First-principles data

At the r2SCAN+U level, NiFe2TaO6 in P1 shows a crystallographic density Dx of 6.94 g/cm3 and a formation energy with respect to competing phases of 50 meV per atom.
According to r2SCAN+rVV10, monoclinic VTe2 in C2/m has a crystallographic density Dx of 6.50 g/cm3, a formation energy with respect to competing phases of 95 meV per atom, a cohesive energy per atom of 3.74 eV/atom and a density of states at the Fermi level of 0.52 per eV per atom.
According to DFT-r2SCAN, Mn2Pd4GaSb in P4/mmm, #123 has a crystallographic density Dx of 9.66 g/cm3, a formation energy with respect to competing phases of 39 meV per atom, a cohesive energy per atom of 4.05 eV/atom and a density of states at the Fermi level of 0.35 per eV per atom.
According to DFT-r2SCAN, a statistically disordered mixed crystal of Ga0.25Fe0.75N in F-43m, #216 has a crystallographic density Dx of 5.43 g/cm3.
At the r2SCAN+rVV10 level, CsCu3TiSe4 in P2_1/m, #11 shows a crystallographic density Dx of 5.28 g/cm3, a formation energy with respect to competing phases of -10 meV per atom and a cohesive energy per atom of 4.08 eV/atom.
At the r2SCAN+U level, Y4Ni3FeO12 in P-1, #2 shows a crystallographic density Dx of 5.98 g/cm3.
At the DFT-r2SCAN level, InB5AsSb5 in P3m1, #156 shows a crystallographic density Dx of 5.990 g/cm3, a nearest-neighbor distance averaged over all atoms of 2.269 Å, a lattice parameter a of 3.795 Å, a lattice parameter c of 18.95 Å and a B-site bond length averaged over the 4 nearest neighbours of 2.294 Å.
At the r2SCAN+U level, Y2Mn2O5 in I4/mmm, #139 shows a crystallographic density Dx of 4.25 g/cm3 and a formation energy with respect to competing phases of 243 meV per atom.
According to DFT-r2SCAN, Fe2Co3Ga in P-3m1, #164 has a crystallographic density Dx of 8.68 g/cm3, a formation energy with respect to competing phases of 5 meV per atom, a cohesive energy per atom of 4.64 eV/atom and a density of states at the Fermi level of 0.19 per eV per atom.
According to DFT-r2SCAN, Zr3Nb2Ge3 in C2/m, #12 has a crystallographic density Dx of 7.65 g/cm3, a formation energy with respect to competing phases of 92 meV per atom, a cohesive energy per atom of 5.93 eV/atom and a density of states at the Fermi level of 0.48 per eV per atom.
According to DFT-r2SCAN, ScCrS3 in P6322 has a crystallographic density Dx of 3.35 g/cm3, a formation energy with respect to competing phases of 53 meV per atom and a cohesive energy per atom of 4.84 eV/atom.
According to DFT-r2SCAN, copper zirconate (CuZrO3) in Pc, #7 has a crystallographic density Dx of 5.97 g/cm3 and a cohesive energy per atom of 6.14 eV/atom.
According to DFT-r2SCAN, InGa2 in I4/mmm (remark: elastically unstable) has a crystallographic density Dx of 6.78 g/cm3.
According to r2SCAN+rVV10, melt-quenched amorphous Si-B-O-N (cation ratio Si:B = 62:38, N/(N+O) = 0.3) (remark: a learned potential made the glass) has a dens. of 2.310 g/cm3, a Young modulus of 90.853 GPa, a mean number of nearest neighbours around a cation of 3.586, an average bond length of 1.583 Å and a formation energy per atom (E_form) of -2.188 eV/atom.
According to r2SCAN+rVV10, melt-quenched amorphous TaNbHfGeOx (Ta:Nb:Hf:Ge = 39:31:18:12) (remark: a learned potential made the glass) has a dens. of 6.241 g/cm3, a Young modulus of 86.199 GPa, a mean number of nearest neighbours around a cation of 5.536, an average bond length of 1.968 Å and a formation energy per atom (E_form) of -2.925 eV/atom.
At the DFT-r2SCAN level, NaTlRuF6 in F-43m, #216 shows a crystallographic density Dx of 5.232 g/cm3, a nearest-neighbor distance averaged over all atoms of 2.149 Å, a lattice parameter a of 8.251 Å and a Na-site bond length averaged over the 12 nearest neighbours of 2.920 Å.
At the r2SCAN+U level, Mg15CoO16 in R-3m shows a crystallographic density Dx of 3.79 g/cm3 and a formation energy with respect to competing phases of 2 meV per atom.
According to DFT-r2SCAN, Ti3CN in C2/m has a crystallographic density Dx of 4.82 g/cm3, a formation energy with respect to competing phases of -2 meV per atom, a cohesive energy per atom of 6.61 eV/atom and a density of states at the Fermi level of 0.34 per eV per atom.
According to DFT-r2SCAN, Ba2GaGe2 in Cmcm, #63 has a crystallographic density Dx of 5.44 g/cm3, a cohesive energy per atom of 3.58 eV/atom and a density of states at the Fermi level of 0.597 per eV per atom.
At the DFT-r2SCAN level, Ba2NiCuZn6 in Fm-3m, #225 shows a crystallographic density Dx of 6.11 g/cm3.
At the DFT-r2SCAN level, RhAl3 in Cmcm shows a crystallographic density Dx of 5.286 g/cm3, a nearest-neighbor distance averaged over all atoms of 2.611 Å, a lattice parameter a of 7.591 Å, a lattice parameter b of 8.029 Å, a lattice parameter c of 3.790 Å and a Rh-site bond length averaged over the 12 nearest neighbours of 2.735 Å.
As measured, Sr2Nb2O7 (Cmc21) has a density of 5.206 g/cm³ (from XRD lattice parameters). At the DFT-r2SCAN level, strontium pyroniobate (Sr2Nb2O7) in Fd-3m, #227 shows a crystallographic density Dx of 5.20 g/cm3, a formation energy with respect to competing phases of 75 meV per atom and a cohesive energy per atom of 6.43 eV/atom.
At the r2SCAN+U level, Li3Ni2Fe3O8 in P4_332, #212 shows a crystallographic density Dx of 4.97 g/cm3 and a formation energy with respect to competing phases of 14 meV per atom.
At the DFT-r2SCAN level, TiW4 in C2/m, #12 shows a crystallographic density Dx of 16.40 g/cm3, a formation energy with respect to competing phases of 28 meV per atom, a cohesive energy per atom of 7.37 eV/atom and a density of states at the Fermi level of 0.55 per eV per atom.
At the a learned potential level, melt-quenched amorphous Ga–Si–Se (6 at.% Ga, 14 at.% Si and 80 at.% Se) shows a dens. of 3.775 g/cm3, a number density of 31.884 atoms/nm³ and a ⟨r⟩ of 2.420.
According to DFT-r2SCAN, BaCu3As2 in C2/m, #12 has a crystallographic density Dx of 6.83 g/cm3, a formation energy with respect to competing phases of 5 meV per atom, a cohesive energy per atom of 3.76 eV/atom and a density of states at the Fermi level of 0.33 per eV per atom.
According to r2SCAN+rVV10, amorphous Ge23Sb11Se53S13 (remark: a learned potential made the glass) has a dens. of 4.223 g/cm3, a Young modulus of 15.921 GPa, a ⟨CN⟩ of 2.590, an average bond length of 2.415 Å and a formation energy per atom (E_form) of -0.213 eV/atom.
According to DFT-r2SCAN, Ba3YPd2O9 in P6_3/mmc, #194 has a crystallographic density Dx of 6.46 g/cm3.
At the DFT-r2SCAN level, Sr2HoOsO6 in I4/m shows a crystallographic density Dx of 7.58 g/cm3 and a formation energy with respect to competing phases of 8 meV per atom.
At the DFT-r2SCAN level, BaNi3P7 in R3m shows a crystallographic density Dx of 4.20 g/cm3, a formation energy with respect to competing phases of 301 meV per atom, a cohesive energy per atom of 3.92 eV/atom and a density of states at the Fermi level of 0.41 per eV per atom.
According to DFT-r2SCAN, Sc3WN5 in R-3, #148 has a crystallographic density Dx of 4.50 g/cm3 and a cohesive energy per atom of 6.38 eV/atom.
At the DFT-PBEsol level, ScFeCo4Ga2 in I4_1/amd, #141 shows a crystallographic density Dx of 8.28 g/cm3, a formation energy with respect to competing phases of 13 meV per atom and a density of states at the Fermi level of 0.41 per eV per atom.